Calculated properties

Formula & Space group & Method & Unit cell volume (Z = 2) [Å³] \\
\hline
Mo1 O9 Te2 & Cmmm & SevenNet-0 (machine-learned potential) & 362.6 \\